MgAu<sub>2</sub>In in P2/m, no. 10 / r²SCAN / CIELAB lightness L* 93 / redness (a*) 0.00 / CIELAB b* (+ yellow, − blue) 0.00 / C* value in CIELAB color space 0.00
TmCo4B in P6/mmm, no. 191 / r²SCAN (remark: 4f moments left out; the magnetic order is undecided) / maximum local moment m<sub>max</sub> 1.91 μB / spontaneous magnetization 0.73 T / absolute spin polarisation at the Fermi level 31 %
CaMgO<sub>2</sub> in Pmmn, no. 59 / r²SCAN / mean Ca on-site force constant 190 N/m / mean Mg on-site force constant 137 N/m / mean O on-site force constant 152 N/m
SrBi3CuS6 in Pmc21 / r²SCAN / electronic contribution to the dielectric constant 10.4 / ionic contribution to the dielectric constant 65.9 / refractive index 3.22 / double refraction 0.466 / electronic zero-frequency reflectivity R(0) 0.277 / electronic polarizability α<sub>e</sub> 47.7 Å³ per formula unit
InGa<sub>3</sub>As<sub>4</sub> in Pm-3m, no. 221 / GGA-PBEsol / bulk modulus 79 GPa
CsPrS2 in R-3m, Cs on Pr's site / r2SCAN+rVV10 with HSE06 band edges (remark: further charges may be stable) / number of unpaired non-4f electrons (q = -1) 1 / number of unpaired non-4f electrons (q = -2) 0.00
VCr<sub>2</sub>C<sub>2</sub> in Cmcm, no. 63, (010) surface, a half layer of C termination above a half layer of C and 2 Cr / r²SCAN / site-projected magnetic moment of the outermost Cr atoms 2.04 μB
K<sub>2</sub>ScIO<sub>6</sub> in R-3m, no. 166 / r2SCAN with spin–orbit coupling / r2SCAN gap with SOC 2.71 eV
Sc<sub>2</sub>MgZr<sub>3</sub> in Cmcm, no. 63 / r²SCAN / ΔE<sub>f</sub> 0.0 eV/atom
HfZrO<sub>4</sub> in Pc, no. 7, complex of a Sr atom occupying a Hf lattice site and a F atom occupying an O lattice site (SrHf–FO), ordered mixed crystal / HSE / spin magnetic moment in the -1 charge state 0 μB / spin magnetic moment in the -3 charge state 0 μB
Mo<sub>2</sub>CoIr<sub>5</sub> in Amm2, no. 38 / r²SCAN / bulk modulus 333 GPa
KH<sub>2</sub>PO<sub>4</sub> in P-1, no. 2, hole carriers / r2SCAN with spin–orbit coupling (remark: The holes are so heavy that they may hop rather than move in bands, which the calculation assumes) / peak relaxation-time-normalized power factor at 300 K 3.5 ×10¹⁰ W/(m K² s) / peak relaxation-time-normalized power factor at 600 K 3.3 ×10¹⁰ W/(m K² s) / peak relaxation-time-normalized power factor at 900 K 2.9 ×10¹⁰ W/(m K² s)
CdSiP<sub>2</sub> in P-4m2, no. 115 / r²SCAN / calculated density 3.96 g cm⁻³ / cohesive energy 3.31 eV/atom [experiment: CdSiP2 (chalcopyrite, I-42d): density 4 g/cm³]
IrRhZnGa in F-43m, no. 216 / PBEsol+DMFT / long-time d-shell moment in the paramagnet (maximum over sites) 0.008 μB / instantaneous d-shell moment (maximum over sites) 1.128 μB
Sc<sub>2</sub>TaNbO<sub>8</sub> in Immm, no. 71 / WC / calculated electronic band gap 2.3 eV
In<sub>2</sub>V<sub>2</sub>O<sub>7</sub> in Fd-3m, no. 227 / r2SCAN+U / bandgap pressure coefficient α<sub>P</sub> -1.8 meV/GPa / calculated hydrostatic deformation potential of the gap (dE_g/dlnV) 0.40 eV / calculated volume deformation potential of the minimum direct band gap -0.08 eV / normalized volume derivative of the magnetic moment, (V/M)(dM/dV) 0.50 / bulk modulus of elasticity 217 GPa
Ga<sub>2</sub>GeO<sub>5</sub> in Cmcm, no. 63 / SevenNet-l3i5 (machine-learned potential) / atomic volume 11 Å3/atom
59Bi<sub>2</sub>O<sub>3</sub>·41La<sub>2</sub>O<sub>3</sub> glass / r2SCAN+rVV10 (remark: a learned potential made the glass) / mass density (ρ) 7.358 g cm⁻³ / E 50.966 GPa / ⟨CN_cation⟩ 5.465 / avg. bond length 2.350 angstrom / E<sub>form</sub> -2.269 eV/atom
Pm-3m ScF3(110) on Pnma Sb2S3(100) / r2SCAN+rVV10 with HSE06 band edges / ΔE<sub>v</sub> (ScF<sub>3</sub> relative to Sb<sub>2</sub>S<sub>3</sub>) -5.12 eV / ΔE<sub>c</sub> (ScF<sub>3</sub> relative to Sb<sub>2</sub>S<sub>3</sub>) 1.88 eV
Rh<sub>2</sub>AgGe in P4/mmm, no. 123, P4/mmm site ordering, fraction of unlike pairs = 33% / SCAN (remark: doubtful: it includes the strain energy of another functional's geometry) / ΔE vs. Fm-3m order -100.3 meV per atom
RhPdBi<sub>4</sub> in P4/mmm, no. 123 / r2SCAN+rVV10 / DOS at the Fermi level (SOC included) 0.45 per eV per atom
DyCuCd in P-62m / r²SCAN / a-axis plasma energy 3.7 eV / ω<sub>p</sub> (E ∥ c) 5.3 eV
ScInSb2Se6 in R3m / r2SCAN+rVV10 / min. optical phonon freq. at Γ (imag. as negative) 14.42 cm^-1
YMg2ZrAu4 in P4/mmm / r²SCAN / average QTAIM charge of Y 1.77 e / average QTAIM charge of Mg 1.58 e / average QTAIM charge of Zr 1.75 e / average QTAIM charge of Au -1.67 e
Ca<sub>2</sub>MgAgN in P4/mmm, no. 123 / r²SCAN / shear modulus 32.9 GPa / E 83.5 GPa / Poisson ratio 0.27 / calculated density 3.68 g cm⁻³ / bulk modulus of elasticity 59.4 GPa / Ranganathan–Ostoja-Starzewski anisotropy index 0.16
C<sub>12</sub>H<sub>14</sub>N<sub>2</sub>O<sub>3</sub>S in P-1, no. 2 / r2SCAN+rVV10 / electron band mass 4.30 m₀
Au4Al in Cmmm, (010) surface, 14.6 Å film / r2SCAN+SOC / E<sub>surf</sub> 1.1 J m-2
ScIn<sub>2</sub>GaO<sub>6</sub> in R3, no. 146 / GGA-PBEsol / stiffness matrix element C44 67.75 GPa / Poisson's ratio (Voigt–Reuss–Hill average) 0.328 / longitudinal acoustic velocity (polycrystalline average) 6.620 km/s / S-wave velocity of the polycrystalline material 3.349 km/s / θ<sub>D</sub> from elastic constants 492.5 K
CrSnSbO<sub>6</sub> in P4<sub>2</sub>nm, no. 102 / r2SCAN+U / phonon cut-off frequency ν<sub>max</sub> 785 cm^-1 / phonon band centre 411 cm^-1 / θ<sub>D</sub> (from mean phonon frequency) 788 K / width of the largest phonon bandgap 89 cm^-1 / zero-point energy 76.4 meV per atom / specific isochoric heat capacity c<sub>v</sub> at T = 298 K 0.413 kJ/(kg K)
zinc-blende CdTe in F-43m, no. 216, complex of a Cl atom occupying a Te lattice site and an As atom occupying a Te lattice site (ClTe–AsTe) / HSE (remark: the host may rearrange around As_Te–Cl_Te(+2); the host may rearrange around As_Te(+1)) / pair binding energy for E<sub>F</sub> at the VBM (positive if bound) 0.14 eV
LaNb<sub>7</sub>O<sub>12</sub> in P2<sub>1</sub>/c, no. 14 / HSE / calculated electronic band gap 1.2 eV
Ti<sub>6</sub>Ga<sub>2</sub>C in Fm-3m, no. 225, (111) surface, 18.7 Å slab / GGA-PBEsol / magnetic moment per atom 0.2 μB per atom